First-principles data

When amorphous Al3O3N is calculated with r²SCAN+rVV10 (remark: a learned potential made the glass), the harmonic phonon specific heat at 500 K is 1.01 J g⁻¹ K⁻¹ and the harmonic phonon specific heat at 600 K is 1.07 J g⁻¹ K⁻¹.
When In₃P₂Sb (P-4m2) is calculated with r²SCAN+SOC, the volume is 29 Å3/atom.
We ran r2SCAN on Rh₃PtZn₄ (P4/mmm) and found that its modulus of elasticity in shear is 81.4 GPa, its Young's modulus is 215 GPa, its Poisson ratio is 0.32, its ρ_calc is 11.8 g/cm3, its bulk modulus under hydrostatic loading is 198 GPa and its universal anisotropy index A^U is 0.71.
We ran r2SCAN on MnAu₆Zn₂ (C2/m) and found that its total magnetic moment per atom is 0.0 Bohr magnetons per atom.
When B₃ON₂F (Pmmn) is calculated with r²SCAN+rVV10, the ΔHf is -2.0 eV/atom.
When Ta₂VRu (P4/mmm) is calculated with r2SCAN (remark: metallic, and in good metals electrons carry most of the heat), the Pugh's ductility index (B/G) is 2.19, the vl is 5.32 km/s, the shear-wave speed cs is 2.84 km/s, the mean acoustic wave velocity is 3.17 km/s, the TD is 378 K and the minimum lattice thermal conductivity is 0.98 W m⁻¹ K⁻¹.
When an O monovacancy in Ge₃O₄ (P4₂/mbc) (8g (0.33, 0.83, 0.25), in the defect's most favourable growth limit) is calculated with r²SCAN with HSE06 band edges (remark: further charges may be stable), the defect formation energy at the valence band maximum (q = +2) is -0.14 eV, the defect formation energy at the valence band maximum (q = +1) is 0.60 eV, the defect formation energy at the valence band maximum (q = 0) is 1.74 eV, the defect formation energy at the valence band maximum (q = -1) is 3.94 eV and the defect formation energy at the valence band maximum (q = -2) is 6.24 eV.
We ran G0W0 from r²SCAN on Cd₃BeS₄ (I-42m) and found that its theoretical Eg,dir − Eg (G0W0, no excitonic effects) is 0.00 eV.
We ran r²SCAN with HSE06 band edges on Ge on the Y site in Y₃CuGeS₇ (P6₃) and found that its number of unpaired electrons per defect of charge 0 is 1 and its number of unpaired electrons per defect of charge -1 is 0.00.
We ran MS1 on a P dopant on a C site (site 4 of 6) in Nb₂W₃MoC₆ (Pmm2) (P doping level: 8.33%) and found that its average DOS within approximately ±0.4 eV of the Fermi level is 0.404 states/eV per atom.
When Pd₃Au₂Zn (Cmmm) is calculated with r2SCAN, the modulus of elasticity in shear is 41.7 GPa, the Young's modulus is 115 GPa, the Poisson ratio is 0.38, the ρ_calc is 13.9 g/cm3, the bulk modulus under hydrostatic loading is 162 GPa and the universal anisotropy index A^U is 5.8.
When MoPt₃Cu₂ (P4/mmm) (under biaxial strain of +0.5% in the (001) plane) is calculated with r2SCAN, the ε⊥ (normal to the (001) plane) is -0.681 %.
We ran r2SCAN on YScAu2Ga2 (P-3m1) and found that its gallium electric field gradient (Vzz) is 10.7 ×10²¹ V/m², its quadrupole asymmetry parameter for gallium is 0.00, its absolute value of eQV_zz/h at the gallium nucleus is 44.1 MHz and its highest NQR transition frequency for Ga is 22.0 MHz.
When Al₄NP₂As (Pm) is calculated with r²SCAN+rVV10 (remark: doubtful: the gap is so narrow that the bands may be inverted), the direction-averaged hole mass mh (harmonic mean) is 0.358 m₀.
When TaC(100) on top of triclinic HfZrO₄(001) [baddeleyite (001)], fit 2 is calculated with r²SCAN+rVV10 (remark: this method failed a lab check: work of separation), the work of separation is 1.93 J m⁻².
When Ni₁₀GaB₃ (Fm-3m) is calculated with r2SCAN, the plasma energy is 2.38 eV, the square root of the mean-square Fermi velocity is 2.00 ×10⁵ m/s and the ρ·λ is 20.0 ×10⁻¹⁶ Ω m².
When C₁₆H₁₂BrN (C2) is calculated with r²SCAN+rVV10 shifted to the HSE06 gap, the refractive index n at 12° from [100] (λ = 589 nm) is 1.75, the index of refraction at 589 nm for light polarized 22° from the c-axis is 1.87 and the RI at 589 nm (along b) is 1.95.
When Sc₂Bi (P4/nmm) is calculated with r2SCAN, the closest Sc–Bi contact distance is 3.01 Å and the first-neighbor distance r(Sc–Sc) is 3.04 Å.
When ScCo₃B₂ (P6/mmm) is calculated with r2SCAN, the scandium electric field gradient (Vzz) is 2.43 ×10²¹ V/m², the quadrupole asymmetry parameter for scandium is 0.00, the absolute value of eQV_zz/h at the scandium nucleus is 12.9 MHz, the highest NQR transition frequency for Sc is 2.77 MHz, the cobalt electric field gradient (Vzz) is 4.32 ×10²¹ V/m² and the quadrupole asymmetry parameter for cobalt is 0.39.
We ran PBEsol on Ba₂CdCu (R3m) (lattice fixed to that of Ba₂AgCu) and found that its lowest zone-center optical phonon frequency (negative if imaginary) is 50.63 cm⁻¹.
When CoCuSi4 (R-3m) (spin-orbit: if heavy) is calculated with isotropic Eliashberg theory in r²SCAN, the isotropic Migdal–Eliashberg critical temperature is 0.5 K.
We ran optB86b-vdW on ZnNS₃ (C2/m) (remark: doubtful: it includes the strain energy of another functional's geometry) and found that its ΔHf is 0.0 eV/atom.
When CaY₂VO₆ (P1) is calculated with r²SCAN+U, the single-crystal elastic constant C45 is -0.6 GPa, the single-crystal elastic constant C46 is -11.1 GPa and the single-crystal elastic constant C56 is -3.0 GPa.
We ran r²SCAN+rVV10 on Ba2MgScSe5 (Cmc21) and found that its magnesium electric field gradient (Vzz) is 1.77 ×10²¹ V/m², its quadrupole asymmetry parameter for magnesium is 0.14, its absolute value of eQV_zz/h at the magnesium nucleus is 8.49 MHz, its highest NQR transition frequency for Mg is 2.54 MHz, its scandium electric field gradient (Vzz) is 1.96 ×10²¹ V/m² and its quadrupole asymmetry parameter for scandium is 0.92.
We ran HSE06 on Al₃B₂As₅ (Imm2) and found that its lowest zone-center optical phonon frequency (negative if imaginary) is 81.55 cm⁻¹.
When Li₂GeS₃ (Imm2) is calculated with BLYP, the theoretical E_gap is 1.1 eV.
We ran r2SCAN on La₂Cu₃ (Cmcm) and found that its mean Bader atomic volume of lanthanum is 25.0 Å³ and its mean Bader atomic volume of copper is 20.7 Å³.
When Ge₄Te₃Se (R3m) is calculated with r²SCAN+rVV10 and r²SCAN, the Fröhlich α (electrons) is 0.268, the electron polaron binding energy is 4.9 meV, the electron polaron effective mass is 0.31 m₀ and the ⟨ħω_LO⟩ is 18 meV.
We ran HSE06 on Mg₂SnI₆ (C2/m) and found that its theoretical E_gap is 3.1 eV.
We ran r2SCAN on MgZn2-type KPb₂ and found that its worst-axis ρ0λ is 22.5 ×10⁻¹⁶ Ω m².
We ran r2SCAN on Sr2Pd3Ge (R-3m) (remark: metallic, and in good metals electrons carry most of the heat) and found that its electronic thermal conductivity from the Wiedemann–Franz law at room temperature is 30 W m⁻¹ K⁻¹, its Pugh's ductility index (B/G) is 3.40, its vl is 3.90 km/s, its shear-wave speed cs is 1.79 km/s, its mean acoustic wave velocity is 2.02 km/s, its TD is 220 K and its minimum lattice thermal conductivity is 0.56 W m⁻¹ K⁻¹.
When Ni₅O₈ (R-3m) is calculated with r²SCAN+U and HSE06, the highest LO frequency of the IR-active modes is 677 cm⁻¹.